First-principles data

Within DFT (r2SCAN), FePd (I41/amd) is found to have a largest atomic magnetic moment of 3.27 μ_B, a saturation magnetization of 1.49 T, an abs((N_↑ − N_↓)/(N_↑ + N_↓)) at E_F of 75 % and a magnetic energy difference ΔE = E_other − E_FM (lowest-energy other order) of 85 meV per magnetic atom. Experimentally, FePd (CuAuI type, P4/mmm) has an ordered moment of 2.85 μB (for Fe). Experimentally, FePd (P4/mmm) has a saturation magnetisation of 1.382 T. Within r2SCAN+rVV10, chromic fluoride (R-3c) is found to have a largest atomic magnetic moment of 2.37 μ_B, a saturation magnetization of 0.00 T and a magnetic energy difference ΔE = E_other − E_FM (lowest-energy other order) of -9 meV per magnetic atom. When CrF3 (R-3c) is measured, the ordered moment is 3 μB (for Cr, 4.2 K). Within r2SCAN+U, BaCoFe3O7 (P1) is found to have a largest atomic magnetic moment of 3.97 μ_B, a saturation magnetization of 0.00 T and a magnetic energy difference ΔE = E_other − E_FM (lowest-energy other order) of -285 meV per magnetic atom. Within DFT (r2SCAN), tetragonal double perovskite Sr2NiOsO6 is found to have a largest atomic magnetic moment of 1.71 μ_B, a saturation magnetization of 0.39 T, an abs((N_↑ − N_↓)/(N_↑ + N_↓)) at E_F of 100 % and a magnetic energy difference ΔE = E_other − E_FM (lowest-energy other order) of 12 meV per magnetic atom. Within DFT (r2SCAN), Mn3Pd3Ge2As (P-62m) is found to have a largest atomic magnetic moment of 3.89 μ_B, a saturation magnetization of 0.88 T, an abs((N_↑ − N_↓)/(N_↑ + N_↓)) at E_F of 6 % and a magnetic energy difference ΔE = E_other − E_FM (lowest-energy other order) of 75 meV per magnetic atom. iron monosilicide (Pnma) was studied in DFT (r2SCAN), where its largest atomic magnetic moment equals 1.88 μ_B, its saturation magnetization equals 0.00 T, its abs((N_↑ − N_↓)/(N_↑ + N_↓)) at E_F equals 0.0 % and its magnetic energy difference ΔE = E_other − E_FM (lowest-energy other order) equals -25 meV per magnetic atom. When FeSi (phase not stated) is measured, the saturation moment per atom is 0.1 μB (5 K, disordered alloy, per Fe atom, magnetisation measurements). KLi2FeF6 (I4mm) was studied in r2SCAN+U, where its largest atomic magnetic moment equals 3.97 μ_B, its saturation magnetization equals 0.00 T and its magnetic energy difference ΔE = E_other − E_FM (lowest-energy other order) equals -111 meV per magnetic atom. La2Ni2O5 (Pbam) was studied in DFT (r2SCAN), where its largest atomic magnetic moment equals 1.41 μ_B, its saturation magnetization equals 0.00 T and its magnetic energy difference ΔE = E_other − E_FM (lowest-energy other order) equals -133 meV per magnetic atom. Mg2CoRh5B2 (P4/mbm) was studied in DFT (r2SCAN), where its largest atomic magnetic moment equals 2.32 μ_B, its saturation magnetization equals 0.30 T, its abs((N_↑ − N_↓)/(N_↑ + N_↓)) at E_F equals 26 % and its magnetic energy difference ΔE = E_other − E_FM (lowest-energy other order) equals 7 meV per magnetic atom. Within r2SCAN+U, MnPd2F6 (P21) is found to have a largest atomic magnetic moment of 4.20 μ_B, a saturation magnetization of 0.00 T and a magnetic energy difference ΔE = E_other − E_FM (lowest-energy other order) of -69 meV per magnetic atom. Mn4FeCo10Ge5 (I4/m) was studied in DFT (r2SCAN), where its largest atomic magnetic moment equals 3.23 μ_B, its saturation magnetization equals 1.32 T, its abs((N_↑ − N_↓)/(N_↑ + N_↓)) at E_F equals 89 % and its magnetic energy difference ΔE = E_other − E_FM (lowest-energy other order) equals 87 meV per magnetic atom. La5Sn3 (P6_3/mcm) was studied in r2SCAN+rVV10, where its largest atomic magnetic moment equals 0.32 μ_B, its saturation magnetization equals 0.12 T, its abs((N_↑ − N_↓)/(N_↑ + N_↓)) at E_F equals 59 % and its magnetic energy difference ΔE = E_other − E_FM (lowest-energy other order) equals 22 meV per magnetic atom. Within r2SCAN+U, Mg2AlCr3O8 (R-3m) is found to have a largest atomic magnetic moment of 2.44 μ_B, a saturation magnetization of 0.00 T and a magnetic energy difference ΔE = E_other − E_FM (lowest-energy other order) of -20 meV per magnetic atom. Within DFT (r2SCAN), Gd3Al2 (P42/mnm) is found to have a largest atomic magnetic moment of 7.75 μ_B, a saturation magnetization of 2.17 T and an abs((N_↑ − N_↓)/(N_↑ + N_↓)) at E_F of 29 %. In experiments on Gd3Al2 (phase not stated), the saturation moment per atom is 4.29 μB (polycrystal). Within DFT (r2SCAN), ZrMn6Sn4As2 (P6/mmm) is found to have a largest atomic magnetic moment of 3.64 μ_B, a saturation magnetization of 0.00 T, an abs((N_↑ − N_↓)/(N_↑ + N_↓)) at E_F of 0.0 % and a magnetic energy difference ΔE = E_other − E_FM (lowest-energy other order) of -39.6 meV per magnetic atom. Eu7Mn2S10 (R-3m) was studied in DFT (PBE), where its largest atomic magnetic moment equals 6.72 μ_B, its saturation magnetization equals 1.38 T, its abs((N_↑ − N_↓)/(N_↑ + N_↓)) at E_F equals 95 % and its magnetic energy difference ΔE = E_other − E_FM (lowest-energy other order) equals 3 meV per magnetic atom. ZrVF6 (P-31m) was studied in r2SCAN+U, where its largest atomic magnetic moment equals 2.29 μ_B, its saturation magnetization equals 0.00 T and its magnetic energy difference ΔE = E_other − E_FM (lowest-energy other order) equals -1.2 meV per magnetic atom. strontium chromite (P4/mmm) was studied in r2SCAN+U, where its largest atomic magnetic moment equals 1.62 μ_B, its saturation magnetization equals 0.00 T and its magnetic energy difference ΔE = E_other − E_FM (lowest-energy other order) equals -58.3 meV per magnetic atom. When SrCrO3 (tetragonal perovskite, P4/mmm) is measured, the ordered moment is 0.8 μB (for Cr, minority tetragonal phase). Within DFT (r2SCAN), Fe11Co3Rh2 (Pm-3m) is found to have a largest atomic magnetic moment of 3.03 μ_B, a saturation magnetization of 2.30 T, an abs((N_↑ − N_↓)/(N_↑ + N_↓)) at E_F of 44 % and a magnetic energy difference ΔE = E_other − E_FM (lowest-energy other order) of 262.7 meV per magnetic atom. diiron trioxide (P3_121) was studied in DFT (PBE), where its largest atomic magnetic moment equals 3.02 μ_B, its saturation magnetization equals 0.00 T and its magnetic energy difference ΔE = E_other − E_FM (lowest-energy other order) equals -639 meV per magnetic atom. When Fe2O3 (hematite, R-3c) is measured, the ordered moment is 4.9 μB (for Fe, bulk). When Fe2O3 (γ) is measured, the saturation magnetisation is 0.503 T. Ru2B9N9 (R3m) was studied in DFT (r2SCAN) (remark: the magnetic order is undecided), where its largest atomic magnetic moment equals 0.10 μ_B, its saturation magnetization equals 0.02 T, its abs((N_↑ − N_↓)/(N_↑ + N_↓)) at E_F equals 13 % and its magnetic energy difference ΔE = E_other − E_FM (lowest-energy other order) equals 1 meV per magnetic atom. Within DFT (r2SCAN), Na2MoO3 (C2/m) is found to have a largest atomic magnetic moment of 1.06 μ_B, a saturation magnetization of 0.00 T and a magnetic energy difference ΔE = E_other − E_FM (lowest-energy other order) of -21 meV per magnetic atom. Within r2SCAN+U, Na2CoO3 (Cmc21) is found to have a largest atomic magnetic moment of 2.90 μ_B, a saturation magnetization of 0.00 T and a magnetic energy difference ΔE = E_other − E_FM (lowest-energy other order) of -222.7 meV per magnetic atom. Within DFT (r2SCAN), Mn2TlSbTe (I4mm) is found to have a largest atomic magnetic moment of 4.17 μ_B, a saturation magnetization of 0.00 T and a magnetic energy difference ΔE = E_other − E_FM (lowest-energy other order) of -335.6 meV per magnetic atom. CeScS2 (P-3m1) was studied in DFT (PBE), where its largest atomic magnetic moment equals 0.87 μ_B, its saturation magnetization equals 0.16 T, its abs((N_↑ − N_↓)/(N_↑ + N_↓)) at E_F equals 57 % and its magnetic energy difference ΔE = E_other − E_FM (lowest-energy other order) equals 1 meV per magnetic atom. AgIrF7 (Imma) was studied in DFT (r2SCAN), where its largest atomic magnetic moment equals 0.93 μ_B, its saturation magnetization equals 0.14 T, its abs((N_↑ − N_↓)/(N_↑ + N_↓)) at E_F equals 83 % and its magnetic energy difference ΔE = E_other − E_FM (lowest-energy other order) equals 6 meV per magnetic atom. Within DFT (r2SCAN), MgTi2VPd2 (P4/mmm) is found to have a largest atomic magnetic moment of 1.42 μ_B, a saturation magnetization of 0.00 T, an abs((N_↑ − N_↓)/(N_↑ + N_↓)) at E_F of 0.0 % and a magnetic energy difference ΔE = E_other − E_FM (lowest-energy other order) of -13 meV per magnetic atom. Within DFT (r2SCAN), UMoB2 (Pnma) is found to have a largest atomic magnetic moment of 1.47 μ_B, a saturation magnetization of 0.00 T, an abs((N_↑ − N_↓)/(N_↑ + N_↓)) at E_F of 0.0 % and a magnetic energy difference ΔE = E_other − E_FM (lowest-energy other order) of -16 meV per magnetic atom. Within r2SCAN+U, K2Co5O9 (C2/m) is found to have a largest atomic magnetic moment of 2.72 μ_B, a saturation magnetization of 0.00 T and a magnetic energy difference ΔE = E_other − E_FM (lowest-energy other order) of -84 meV per magnetic atom. K2Cd2SnP (Pmma) was studied in DFT (r2SCAN), where its largest atomic magnetic moment equals 0.21 μ_B, its saturation magnetization equals 0.00 T, its abs((N_↑ − N_↓)/(N_↑ + N_↓)) at E_F equals 0.0 % and its magnetic energy difference ΔE = E_other − E_FM (lowest-energy other order) equals -10 meV per magnetic atom. Within DFT (r2SCAN), CeYbN2 (R-3m) is found to have a largest atomic magnetic moment of 0.52 μ_B, a saturation magnetization of 0.02 T, an abs((N_↑ − N_↓)/(N_↑ + N_↓)) at E_F of 89 % and a magnetic energy difference ΔE = E_other − E_FM (lowest-energy other order) of -15 meV per magnetic atom. Within DFT (r2SCAN), Eu3BN3 (P4/mmm) is found to have a largest atomic magnetic moment of 6.62 μ_B, a saturation magnetization of 2.20 T, an abs((N_↑ − N_↓)/(N_↑ + N_↓)) at E_F of 98 % and a magnetic energy difference ΔE = E_other − E_FM (lowest-energy other order) of 6 meV per magnetic atom.